{"compound": "cubic Cd1 F6 Zr1", "space_group": "No. 225", "method": "hybrid DFT (HSE06)", "calculated band gap [eV]": 8.20}
{"compound": "monoclinic Ca5 Mn1 O6", "space_group": "No. 12", "method": "hybrid DFT (HSE06)", "sizes of the largest moments within atomic spheres (Mn) [μB]": 4.37}
{"compound": "Pa2AsN2", "space_group": "P-3m1", "method": "DFT (r2SCAN)", "quadrupole coupling size (N) [MHz]": 0.267, "highest NQR line (N) [MHz]": 0.200}
{"compound": "cubic Au2 Cu1 Mg1", "space_group": "No. 225", "method": "DFT (r2SCAN)", "wavelength (dip in reflectance) [nm]": 520, "reflectance (dip in reflectance) [%]": 65}
{"compound": "tetragonal Ca1 La2 Ni1 Sr1", "space_group": "No. 123", "method": "DFT (r2SCAN)", "bulk modulus [GPa]": 30}
{"compound": "orthorhombic K1 Rb1 S1", "space_group": "No. 62", "system": "P substitutional on S", "method": "r2SCAN+rVV10 with HSE06 band edges", "emission width at 300 K (hole capture at charge -1) [eV]": 0.39}
{"compound": "triclinic C11H12N2OS", "space_group": "No. 2", "method": "r2SCAN+rVV10", "electron density of states mass [m_e]": 9.5, "effective density of conduction states at 300 K [per cm³]": 7.3e+20, "distance to the next conduction band [eV]": 0.10, "hole mass [m_e]": 11, "hole density of states mass [m_e]": 7.0, "effective density of valence states at 300 K [per cm³]": 4.7e+20}
{"compound": "orthorhombic Ca3 O7 Ti2", "space_group": "No. 36", "method": "DFT (r2SCAN)", "elastic constant (C44) [GPa]": 83.7, "elastic constant (C55) [GPa]": 90.8, "elastic constant (C66) [GPa]": 92.2}
{"compound": "rhombohedral Cu2 Y2 Zn15", "space_group": "No. 166", "method": "DFT (r2SCAN)", "width of hyperbolic range [eV]": 0.00, "mean interband ε2 from 800 to 2500 nm": 48}
{"compound": "orthorhombic Al2 B2 Fe2 Pd1", "space_group": "No. 65", "method": "DFT (PBEsol)", "density of states within about 0.4 eV of the Fermi level [states/eV per atom]": 0.459, "spin polarisation near the Fermi level [%]": -2.84, "largest spin moment on one atom [μB]": 0.993}
{"compound": "rhombohedral Pb1 S1 Se1 Zn1", "space_group": "No. 166", "method": "AM05", "remark": "doubtful: it includes the strain energy of another functional's geometry", "energy of formation [eV/atom]": -0.46}
{"compound": "rhombohedral Cs1 Ni1 O9 P3", "space_group": "No. 146", "method": "r2SCAN+U shifted to the HSE06 gap", "refractive index at long wavelengths": 1.54, "electronic permittivity": 2.39, "refractive index at 589 nm": 1.56, "birefringence at long wavelengths": 0.019, "birefringence at 589 nm": 0.021, "Abbe number": 73}
{"compound": "tetragonal Cu5 Rh4", "space_group": "No. 139", "method": "DFT (r2SCAN)", "density of states within about 0.4 eV of the Fermi level [states/eV per atom]": 1.053}
{"compound": "Co3B", "space_group": "Pnma", "system": "elements: metals", "method": "DFT (r2SCAN)", "energy of the cheapest swap of two unlike atoms [eV]": 2.30}
{"compound": "orthorhombic Co2 La3 Sn6 Tl1", "space_group": "No. 65", "method": "DFT (r2SCAN)", "energy of formation [eV/atom]": -0.53}
{"compound": "ErRuSi", "space_group": "Pnma", "method": "DFT (r2SCAN)", "plasma frequency [eV]": 3.06, "rms Fermi velocity [×10⁵ m/s]": 2.89, "resistivity times mean free path [×10⁻¹⁶ Ω m²]": 16.5, "lowest plasma frequency [eV]": 2.13, "highest plasma frequency [eV]": 3.83, "resistivity times mean free path along best axis [×10⁻¹⁶ Ω m²]": 11.6}